First-principles data

According to r2SCAN, Zr$_2$BiAs (R$\bar{3}$m) has a nearest neighbours (Zr–As) of 2.68 Å and a nearest neighbours (Zr–Bi) of 3.06 Å. At the r2SCAN+rVV10 with HSE06 band edges level, R-3 La4Ti3O12(10-14) on P21/m HfSe3(001) shows a valence offset (film less substrate) of -1.09 eV and a conduction offset (film less substrate) of 2.57 eV. At the HSE06 level, Ba$_3$Ge$_6$O$_{12}$N$_2$ (P$\bar{3}$) shows a theoretical band gap of 4.97 eV. At the r2SCAN+rVV10 level, rubidium hexabromouranate(V) (R$\bar{3}$) (remark: without LO-TO splitting) shows a highest zone-center phonon frequency of 209 cm⁻¹. At the LDA level, the (010) ordered In$_{0.5}$Al$_{0.5}$P$_{0.5}$As$_{0.5}$ surface (Pmm2) (film 10.2 angstroms in thickness) shows a surface ionization energy of 5.14 eV. According to r2SCAN, Ti$_2$InN (R3m) has a lattice constant a of 3.058 Å and a lattice constant c of 21.20 Å. According to MS2, alpha-beryllium hydride has a formation energy of -0.17 eV per atom. In the lab, BeH2 (phase not stated) shows a formation enthalpy of -19.3 kJ/mol. At the r2SCAN + spin-orbit coupling level, Sb2Se (P1) shows a valence spin splitting of 140 meV, a conduction spin splitting of 25 meV and a conduction spin splitting coefficient α of 0.58 eV Å.